Calculated properties

r²SCAN gives hcp magnesium (-3% biaxial strain parallel to (0001)) a 300 K lattice-scattering resistivity in the basal plane of 4.513 μΩ·cm, a c-axis ρ_e-ph at 300 K of 3.025 μΩ·cm, a λ_ep of 0.214 and an electron mean free path at 300 K of 29.21 nm. As measured, unstrained Mg (P63/mmc) has a resistivity of 3.94 μΩ cm (single crystal, along c, 300 K). As measured, unstrained Mg (hcp, P63/mmc) has an electron–phonon coupling constant of 0.29 (tunnelling, proximity tunnel effect). As measured, unstrained Mg (hexagonal, P63/mmc) has a resistivity of 4.5 μΩ cm (single crystal, in the basal plane, 298 K).

GGA-PBEsol gives 4H-Ag (P63/mmc) (at 2.5 GPa) a 300 K lattice-scattering resistivity in the basal plane of 1.783 μΩ·cm, a c-axis ρ_e-ph at 300 K of 1.648 μΩ·cm, a λ_ep of 0.127 and an electron mean free path at 300 K of 50.34 nm. As measured, Ag (Fm-3m) at ambient pressure has a resistivity of 1.59 μΩ cm (DC) and an electron–phonon coupling constant of 0.13 (recommended thermodynamic lambda). As measured, Ag (fcc, Fm-3m) at ambient pressure has a resistivity of 1.62 μΩ cm (293 K).

GGA-PBEsol predicts that HfZrC2 (R-3m, no. 166) has a 300 K lattice-scattering resistivity in the basal plane of 15.41 μΩ·cm, a c-axis ρ_e-ph at 300 K of 15.14 μΩ·cm, a λ_ep of 0.176 and an electron mean free path at 300 K of 22.55 nm.